Simulation summary

Crystal & Symmetry & Functional & Result \\
\hline
intermetallic SrNiSn & No. 12 & DFT-r2SCAN & energy above the convex hull 50 meV/atom; atomisation energy per atom 3.72 eV/atom; density of states at the Fermi energy 0.61 per eV per atom; band-structure Sommerfeld coefficient γ_band 4.29 mJ/(mol K²); ρ 5.84 g cm⁻³; ΔHf (incl. SOC) -0.481 eV/atom \\
BaPd2Si2 (barium palladium silicide) & No. 15 & DFT-r2SCAN & energy above the convex hull 0.0 meV/atom; atomisation energy per atom 4.69 eV/atom; density of states at the Fermi energy 0.34 per eV per atom; band-structure Sommerfeld coefficient γ_band 4.00 mJ/(mol K²); ρ 6.24 g cm⁻³ \\